formula	space group	system	method	remark	result
As1 Ge1 Ir1	Pmn2_1	-	r2SCAN+rVV10	-	cell volume per atom 17 Å³/atom
Ca4SnS5	I4	holes	HSE06+SOC	-	thermopower S with 1e+18 carriers/cm³ at 900 K 672 μV/K; thermopower S with 1e+19 carriers/cm³ at 900 K 474 μV/K; thermopower S with 1e+20 carriers/cm³ at 900 K 274 μV/K; thermopower S with 1e+21 carriers/cm³ at 900 K 61 μV/K
Br6 Ga1 K1	P1	-	DFT-r2SCAN	doubtful: the k-points may have missed a band edge, or a crossing of bands	conduction-band effective mass 2.28 m0
O3 Si1 Sn1	P2/c	-	DFT-HSE06	-	calculated band gap 3.5 eV
In4 Ir1 Sr1	Cmcm	-	DFT-r2SCAN	-	reflectance at a wavelength of 450 nm 57 %; reflectance at a wavelength of 550 nm 61 %; reflectance at a wavelength of 633 nm 64 %; reflectance at a wavelength of 650 nm 64 %
Ni5Ga3 on top of Ga2AsP(001)	-	-	r2SCAN with HSE06 band edges	this method failed its lab check	n-type Schottky barrier height 1.07 eV; p-type Schottky barrier height 0.74 eV
CsSnF3 (cesium tin fluoride)	Pnma	p-type carriers	HSE06+SOC	-	peak thermoelectric power factor per relaxation time at room temperature 10 ×10¹⁰ W/(m K² s); peak thermoelectric power factor per relaxation time at 600 K 21 ×10¹⁰ W/(m K² s); peak thermoelectric power factor per relaxation time at 900 K 31 ×10¹⁰ W/(m K² s)
Ba3Tb2P4S16	Pbcn	-	B3LYP	-	ΔHf -1.3 eV per atom
Mg1 N2 W1	P-6m2	-	DFT-r2SCAN	-	cell volume per atom 10 Å³/atom
PtSn on top of SiGe(100)	-	-	r2SCAN with HSE06 band edges	this method failed its lab check	n-type Schottky barrier height 0.93 eV; p-type Schottky barrier height 0.11 eV
Br6 Np1 Pb1 Tl1	Cc	-	r2SCAN+rVV10	-	dNN(Np–Br) 2.89 Å; dNN(Pb–Br) 2.98 Å; dNN(Tl–Br) 3.24 Å
C1 Li3 Mn1 O7 Si1	P2_1/m	-	r2SCAN+U	-	calculated smallest direct band-gap energy Eg,dir 1.99 eV
TiPtSi2	Pmmm	-3% uniaxial strain along [010]	DFT-r2SCAN	-	cell volume per atom 14 Å³/atom
Ba1 Ni1 Pt2	R-3m	on the lattice of BaIr2Ni	r2SCAN+rVV10+SOC	-	D(E) averaged from about 0.2 eV below to about 0.2 eV above EF 0.728 states/eV per atom; ⟨vF⟩ 4.278 10⁵ m/s
Al1 B1 P1 Sb1	P3m1	-	DFT-PBEsol	doubtful	average electronic part of the relative permittivity 10.73; n∞ (orientational average) 3.276
Pt(111) on Hf-ended SrHfO3(010) (orthorhombic perovskite structure)	-	-	r2SCAN+rVV10	-	separation between the metal and substrate slabs 2.18 Å